r2SCAN+DMFT at 600 K with a fixed double counting gives Sr9Ni2Pd19 (P-3m1) (double counting: fixed, bands: r2scan, kelvin: 600) a magnetic ions' share of the states at the poorer edge of the gap by DMFT, taken as 0 if there is no gap or a wide band sets it of 0.00 %.
r2SCAN+U predicts that Na2MnP5O15 (P2_1/m) has an energy above hull of 0.0 meV/atom and a density of 2.74 g/cm³.
DD-r2SCANH with spin-orbit coupling gives orthorhombic Bi2SiO5 (Cmc2_1) a theoretical band gap of 4.48 eV.
r2SCAN+rVV10 with HSE06 band edges predicts that I4/mcm SrS2(112) on Pnma CaSnO3(010) has a valence offset (film less substrate) of 3.22 eV and a conduction offset (film less substrate) of 1.39 eV.
DFT-r2SCAN gives AgAu4Sn (C2/m) a mean Bader basin volume (Ag) of 16.0 Å³, a mean Bader basin volume (Au) of 19.3 Å³ and a mean Bader basin volume (Sn) of 17.1 Å³.
HSEsol gives a (11-20) film of Rb3HCl2 (about 9 Å thick ({110} on the underlying cubic axes), with Cs for the outermost Rb) a theoretical band gap of 3.60 eV.
r2SCAN+U+rVV10 gives TlCr2Br6 (P-31m) a net moment of 0.78 μB/atom.
DFT-r2SCAN predicts that La5Si3 (P6_3/mcm) has a log moment slope with log volume of 0.76 and a hydrostatic bulk modulus of 51.9 GPa.
rev-vdW-DF2 predicts that In2TeSe (P-3m1) has an energy of formation of -0.40 eV/atom.
PBEsol with spin–orbit coupling gives SnP (I4mm) a superconducting gap of 0.017 meV, a London penetration depth of 31 nm, a coherence length of 12000 nm, a Sommerfeld coefficient with phonon enhancement of 1.6 mJ/(K² mol of formula units), a states of both spins at Fermi level of 0.26 per eV per atom and a plasma energy of 7.5 eV.
PET-OMat-S (machine-learned potential) gives Ru5CoNi (R3m) (remark: without LO-TO splitting) a top optical phonon of 251 cm-1.
DFT-r2SCAN predicts that Y7Ru2Bi2 (Imm2) has a volume of 27.5 Å³/atom.
DFT-r2SCAN predicts that TiPtSi (P2_1/m) has an energy of formation of -1.05 eV/atom.
DFT-r2SCAN gives EuGa3(BO3)4 (C2) a site moments (Eu) of 5.99 μB.
DFT-r2SCAN gives Pd12GaSn3 (P4/mmm) a states at the Fermi level per eV per atom of its element (Pd 4d) of 0.59, a states at the Fermi level per eV per atom of its element (Ga 4s) of 0.21, a states at the Fermi level per eV per atom of its element (Ga 4p) of 0.17, a states at the Fermi level per eV per atom of its element (Sn 5s) of 0.14 and a states at the Fermi level per eV per atom of its element (Sn 5p) of 0.21.
DFT-HSE06 gives CaAg2GaGe (I4mm) a volume of 20.8 Å³/atom.
DFT-r2SCAN predicts that a (110) slab of ordered W0.5Mo0.5Tc (Fm-3m) has a surface energy of 2.85 J/m2.
MS1 gives ZnNiH3 (Pm-3m) a volume of 7.1 Å³/atom.
r2SCAN+rVV10 gives CmTc2O8 (P-3m1) a formation energy with spin-orbit coupling of -1.957 eV/atom and a states at Fermi level with spin-orbit coupling of 0.52 per eV per atom.
r2SCAN+rVV10 gives bilayer Ta2AgS4 (remark: this method failed a lab check: work of separation) a work of separation of 0.402 J/m².
DFT-r2SCAN gives CsAlF4·2H2O (C2/c) an energy of formation of -2.36 eV/atom.
DFT-HSE06 gives Mg4VSbAs6 (Cm) (lattice fixed to that of Mg4VPAs6) a theoretical band gap of 0.57 eV.
a dielectric-dependent hybrid with spin–orbit coupling predicts that the CaHf0.5Sn0.5O3/La0.5Y0.5Al0.25Sc0.75O3 interface on a (001) CaHf0.5Sn0.5O3 substrate (remark: this method failed a lab check: barrier for electrons) has an electron barrier from the first layer into the second of 0.249 eV.
r2SCAN+rVV10 gives Heusler Ni2CuSn (shear strain of +3% between the [110] and [001] directions) a theoretical band gap of 0.00 eV.
r2SCAN with spin–orbit coupling predicts that electrons in BaSrTiSe4 (P21/m) has a Seebeck coefficient at 900 K (doping 1e+18 per cm³) of -724 μV/K, a Seebeck coefficient at 900 K (doping 1e+19 per cm³) of -526 μV/K, a Seebeck coefficient at 900 K (doping 1e+20 per cm³) of -329 μV/K and a Seebeck coefficient at 900 K (doping 1e+21 per cm³) of -145 μV/K.
DFT-r2SCAN gives Cs2Ac2PuO6 (C2/m) an effective density of valence states at 300 K of 2e+21 per cm³, a distance to the next valence band of its spin of 0.00 eV and a distance to the valence top of the other spin of 1.51 eV.
r2SCAN+rVV10 predicts that AgLaOS (102) (P4/nmm) covered by YMg (100) (Pm-3m) has a shortest distance across of 2.20 Å and an interface dipole of 0.0529 eV.
DFT-r2SCAN gives a (101) slab of ErFe2Ge2 (I4/mmm) (half a plane of Er termination above Fe) a surface energy of 1.68 J/m2.
DFT-r2SCAN gives Sc3HfZn2 (P4/mmm) an absorption of a small sphere in water (400 to 700 nm) of 19 μm²/μm³ and an absorption of a small sphere in water (700 to 1350 nm) of 7.6 μm²/μm³.
DFT-r2SCAN predicts that Y5Si3N9 (Cmce) has a mean Bader charge (Y) of 2.06 e, a mean Bader charge (Si) of 3.18 e and a mean Bader charge (N) of -2.20 e.
r2SCAN with spin–orbit coupling predicts that holes in KHTeOF4 (P2_1) (remark: The holes are so heavy that they may hop rather than move in bands, which the calculation assumes) has a Seebeck coefficient at 600 K (doping 1e+18 per cm³) of 840 μV/K, a Seebeck coefficient at 600 K (doping 1e+19 per cm³) of 642 μV/K, a Seebeck coefficient at 600 K (doping 1e+20 per cm³) of 443 μV/K and a Seebeck coefficient at 600 K (doping 1e+21 per cm³) of 241 μV/K.
DFT-r2SCAN predicts that YNi3B (Imma) has a permittivity at 633 nm (ε1) of -8.2 and a permittivity at 633 nm (ε2) of 20.